Task: estimate the DFT (r2SCAN) result for orthorhombic Pd5IrTi2 (space group Pbam).
Answer: unscreened plasma frequency 3.18 eV, Fermi velocity vF (rms) 3.58 ×10⁵ m/s, resistivity–mean free path product (ρλ) 19.8 ×10⁻¹⁶ Ω m², ωp,min 2.77 eV, Drude plasma energy (maximum over directions) 3.55 eV and ρ × λ (best axis) 16.1 ×10⁻¹⁶ Ω m²

Q: What does DFT (r2SCAN) give for monoclinic Zn2Pt2Zr (space group P21/m)?
A: The unscreened plasma frequency is 3.95 eV, the Fermi velocity vF (rms) is 5.29 ×10⁵ m/s, the resistivity–mean free path product (ρλ) is 18.0 ×10⁻¹⁶ Ω m², the ωp,min is 3.35 eV, the Drude plasma energy (maximum over directions) is 4.56 eV and the ρ × λ (best axis) is 13.6 ×10⁻¹⁶ Ω m².

Task: estimate the DFT (r2SCAN) result for monoclinic GaInMg3 (space group P21/m).
Answer: unscreened plasma frequency 7.04 eV, Fermi velocity vF (rms) 11.2 ×10⁵ m/s, resistivity–mean free path product (ρλ) 11.9 ×10⁻¹⁶ Ω m², ωp,min 6.66 eV, Drude plasma energy (maximum over directions) 7.59 eV and ρ × λ (best axis) 10.4 ×10⁻¹⁶ Ω m²

Task: estimate the DFT (r2SCAN) result for orthorhombic Zn2Rh2Sr3 (space group Pbcm).
Answer: unscreened plasma frequency 1.91 eV, Fermi velocity vF (rms) 2.83 ×10⁵ m/s, resistivity–mean free path product (ρλ) 41.8 ×10⁻¹⁶ Ω m², ωp,min 1.85 eV, Drude plasma energy (maximum over directions) 1.98 eV and ρ × λ (best axis) 37.7 ×10⁻¹⁶ Ω m²

Q: What does DFT (r2SCAN) give for orthorhombic GaPt6Rh (space group Fmmm)?
A: The unscreened plasma frequency is 4.62 eV, the Fermi velocity vF (rms) is 3.29 ×10⁵ m/s, the resistivity–mean free path product (ρλ) is 8.58 ×10⁻¹⁶ Ω m², the ωp,min is 4.05 eV, the Drude plasma energy (maximum over directions) is 4.99 eV and the ρ × λ (best axis) is 7.81 ×10⁻¹⁶ Ω m².

Task: estimate the DFT (r2SCAN) result for tetragonal GaHfRh2 (space group I4/mmm).
Answer: unscreened plasma frequency 4.97 eV, Fermi velocity vF (rms) 7.77 ×10⁵ m/s, resistivity–mean free path product (ρλ) 15.6 ×10⁻¹⁶ Ω m², ωp,min 1.94 eV, Drude plasma energy (maximum over directions) 8.15 eV and ρ × λ (best axis) 5.89 ×10⁻¹⁶ Ω m²

Q: What does DFT (r2SCAN) give for LaMgPdZn2 (space group Imm2)?
A: The unscreened plasma frequency is 5.22 eV, the Fermi velocity vF (rms) is 6.07 ×10⁵ m/s, the resistivity–mean free path product (ρλ) is 11.3 ×10⁻¹⁶ Ω m², the ωp,min is 4.90 eV, the Drude plasma energy (maximum over directions) is 5.45 eV and the ρ × λ (best axis) is 10.1 ×10⁻¹⁶ Ω m².

Task: estimate the DFT (r2SCAN) result for cubic Be13Sc (space group Fm-3c).
Answer: unscreened plasma frequency 4.20 eV, Fermi velocity vF (rms) 5.68 ×10⁵ m/s and resistivity–mean free path product (ρλ) 16.8 ×10⁻¹⁶ Ω m²

Q: What does DFT (r2SCAN) give for tetragonal Al5Y4Sr (space group P4/mmm)?
A: The unscreened plasma frequency is 3.30 eV, the Fermi velocity vF (rms) is 5.08 ×10⁵ m/s, the resistivity–mean free path product (ρλ) is 25.5 ×10⁻¹⁶ Ω m², the ωp,min is 2.30 eV, the Drude plasma energy (maximum over directions) is 3.70 eV and the ρ × λ (best axis) is 19.8 ×10⁻¹⁶ Ω m².

Q: What does DFT (r2SCAN) give for Ba2Cu6GaSi (space group R-3m)?
A: The unscreened plasma frequency is 3.24 eV, the Fermi velocity vF (rms) is 4.12 ×10⁵ m/s, the resistivity–mean free path product (ρλ) is 20.9 ×10⁻¹⁶ Ω m², the ωp,min is 2.40 eV, the Drude plasma energy (maximum over directions) is 3.58 eV and the ρ × λ (best axis) is 17.5 ×10⁻¹⁶ Ω m².

Q: What does DFT (r2SCAN) give for HfAu4 (space group I4/m)?
A: The unscreened plasma frequency is 3.73 eV, the Fermi velocity vF (rms) is 6.29 ×10⁵ m/s, the resistivity–mean free path product (ρλ) is 25.8 ×10⁻¹⁶ Ω m², the ωp,min is 3.54 eV, the Drude plasma energy (maximum over directions) is 4.08 eV and the ρ × λ (best axis) is 21.1 ×10⁻¹⁶ Ω m².

Task: estimate the DFT (r2SCAN) result for tetragonal Rh4MnLa2Ge3 (space group P-4m2).
Answer: unscreened plasma frequency 2.20 eV, Fermi velocity vF (rms) 2.42 ×10⁵ m/s, resistivity–mean free path product (ρλ) 28.7 ×10⁻¹⁶ Ω m², ωp,min 1.70 eV, Drude plasma energy (maximum over directions) 2.41 eV and ρ × λ (best axis) 25.3 ×10⁻¹⁶ Ω m²

Q: What does DFT (r2SCAN) give for Mg6Pd10Ag (space group P-31m)?
A: The unscreened plasma frequency is 4.98 eV, the Fermi velocity vF (rms) is 8.14 ×10⁵ m/s, the resistivity–mean free path product (ρλ) is 16.7 ×10⁻¹⁶ Ω m², the ωp,min is 4.55 eV, the Drude plasma energy (maximum over directions) is 5.19 eV and the ρ × λ (best axis) is 15.6 ×10⁻¹⁶ Ω m².

Q: What does DFT (r2SCAN) give for tetragonal Al4Zn3PdLa2 (space group P-4m2)?
A: The unscreened plasma frequency is 4.37 eV, the Fermi velocity vF (rms) is 6.01 ×10⁵ m/s, the resistivity–mean free path product (ρλ) is 16.6 ×10⁻¹⁶ Ω m², the ωp,min is 3.95 eV, the Drude plasma energy (maximum over directions) is 4.56 eV and the ρ × λ (best axis) is 15.4 ×10⁻¹⁶ Ω m².

Q: What does DFT (r2SCAN) give for Hf6MoPt (space group I4/mmm)?
A: The unscreened plasma frequency is 3.49 eV, the Fermi velocity vF (rms) is 2.99 ×10⁵ m/s, the resistivity–mean free path product (ρλ) is 13.2 ×10⁻¹⁶ Ω m², the ωp,min is 2.65 eV, the Drude plasma energy (maximum over directions) is 3.84 eV and the ρ × λ (best axis) is 11.2 ×10⁻¹⁶ Ω m².

Q: What does DFT (r2SCAN) give for tetragonal Sn3CuPd4La2 (space group P-4m2)?
A: The unscreened plasma frequency is 4.04 eV, the Fermi velocity vF (rms) is 4.93 ×10⁵ m/s, the resistivity–mean free path product (ρλ) is 16.1 ×10⁻¹⁶ Ω m², the ωp,min is 3.26 eV, the Drude plasma energy (maximum over directions) is 4.38 eV and the ρ × λ (best axis) is 13.9 ×10⁻¹⁶ Ω m².

Task: estimate the DFT (r2SCAN) result for tetragonal ZnNi4Y2Si3 (space group P-4m2).
Answer: unscreened plasma frequency 4.44 eV, Fermi velocity vF (rms) 4.50 ×10⁵ m/s, resistivity–mean free path product (ρλ) 11.7 ×10⁻¹⁶ Ω m², ωp,min 3.67 eV, Drude plasma energy (maximum over directions) 4.78 eV and ρ × λ (best axis) 9.93 ×10⁻¹⁶ Ω m²

Task: estimate the DFT (r2SCAN) result for Ta10Ga6C (space group P-31m).
Answer: unscreened plasma frequency 3.15 eV, Fermi velocity vF (rms) 3.34 ×10⁵ m/s, resistivity–mean free path product (ρλ) 19.3 ×10⁻¹⁶ Ω m², ωp,min 2.10 eV, Drude plasma energy (maximum over directions) 4.58 eV and ρ × λ (best axis) 9.84 ×10⁻¹⁶ Ω m²

Q: What does r²SCAN+rVV10 give for ThBiSb (space group P4/nmm)?
A: The unscreened plasma frequency is 4.67 eV, the Fermi velocity vF (rms) is 9.21 ×10⁵ m/s, the resistivity–mean free path product (ρλ) is 22.4 ×10⁻¹⁶ Ω m², the ωp,min is 3.17 eV, the Drude plasma energy (maximum over directions) is 5.26 eV and the ρ × λ (best axis) is 18.4 ×10⁻¹⁶ Ω m².

Q: What does DFT (r2SCAN) give for Mg2IrAu (space group P4/mmm)?
A: The unscreened plasma frequency is 5.94 eV, the Fermi velocity vF (rms) is 8.10 ×10⁵ m/s, the resistivity–mean free path product (ρλ) is 12.5 ×10⁻¹⁶ Ω m², the ωp,min is 3.47 eV, the Drude plasma energy (maximum over directions) is 6.85 eV and the ρ × λ (best axis) is 9.43 ×10⁻¹⁶ Ω m².

Q: What does DFT (r2SCAN) give for orthorhombic Ni4Sc3Ge2Si2 (space group Immm)?
A: The unscreened plasma frequency is 2.63 eV, the Fermi velocity vF (rms) is 2.72 ×10⁵ m/s, the resistivity–mean free path product (ρλ) is 21.8 ×10⁻¹⁶ Ω m², the ωp,min is 1.93 eV, the Drude plasma energy (maximum over directions) is 3.13 eV and the ρ × λ (best axis) is 17.2 ×10⁻¹⁶ Ω m².

Task: estimate the DFT (r2SCAN) result for tetragonal Al4AuPt3Ca2 (space group P-4m2).
Answer: unscreened plasma frequency 4.93 eV, Fermi velocity vF (rms) 6.09 ×10⁵ m/s, resistivity–mean free path product (ρλ) 13.1 ×10⁻¹⁶ Ω m², ωp,min 3.74 eV, Drude plasma energy (maximum over directions) 5.42 eV and ρ × λ (best axis) 10.6 ×10⁻¹⁶ Ω m²

Q: What does r²SCAN+rVV10 give for alpha-AuSe?
A: The unscreened plasma frequency is 1.81 eV, the Fermi velocity vF (rms) is 5.39 ×10⁵ m/s, the resistivity–mean free path product (ρλ) is 83.3 ×10⁻¹⁶ Ω m², the ωp,min is 0.19 eV, the Drude plasma energy (maximum over directions) is 2.24 eV and the ρ × λ (best axis) is 54.4 ×10⁻¹⁶ Ω m².

Task: estimate the DFT (r2SCAN) result for Sc2Au8Zn (space group Immm).
Answer: unscreened plasma frequency 4.83 eV, Fermi velocity vF (rms) 6.70 ×10⁵ m/s, resistivity–mean free path product (ρλ) 15.5 ×10⁻¹⁶ Ω m², ωp,min 3.95 eV, Drude plasma energy (maximum over directions) 5.25 eV and ρ × λ (best axis) 13.1 ×10⁻¹⁶ Ω m²